With r2SCAN+rVV10, we obtain for Zn3MnS4 [I-42m] a shear modulus of 29 GPa and a Young's modulus of 77 GPa.

Calculations on CoNbTe5 [Cmcm] with r2SCAN+rVV10 yield a shear modulus of 21.2 GPa, a Young's modulus of 54.4 GPa, a Poisson ratio of 0.28, a density of 7.21 g/cm³, a hydrostatic bulk modulus of 37.3 GPa and a universal anisotropy index of 3.9.

With DFT (r2SCAN), we obtain for Zr5Pb2B8 [P-3m1] a shear modulus of 71 GPa and a Young's modulus of 177 GPa.

With DFT (r2SCAN), we obtain for Zn3Al [C2/m] a shear modulus of 20.4 GPa, a Young's modulus of 56.7 GPa, a Poisson ratio of 0.39, a density of 6.22 g/cm³, a hydrostatic bulk modulus of 82.3 GPa and a universal anisotropy index of 5.8.

With DFT (r2SCAN), we obtain for MgNiRuIn [F-43m] a shear modulus of 71.5 GPa, a Young's modulus of 184 GPa, a Poisson ratio of 0.28, a density of 8.26 g/cm³, a hydrostatic bulk modulus of 141 GPa and a universal anisotropy index of 0.66.

With DFT (r2SCAN), we obtain for K3ErV2O8 [P-3m1] a shear modulus of 27.8 GPa, a Young's modulus of 70.5 GPa, a Poisson ratio of 0.27, a density of 3.79 g/cm³, a hydrostatic bulk modulus of 49.4 GPa and a universal anisotropy index of 1.9.

With r2SCAN+rVV10, we obtain for Hg3TaW2S6 [P-62m] a shear modulus of 19 GPa and a Young's modulus of 51 GPa.

With DFT (r2SCAN), we obtain for Nb2Ru3Pt3 [Pmmm] a shear modulus of 171 GPa, a Young's modulus of 430 GPa, a Poisson ratio of 0.25, a density of 14.9 g/cm³, a hydrostatic bulk modulus of 290 GPa and a universal anisotropy index of 0.33.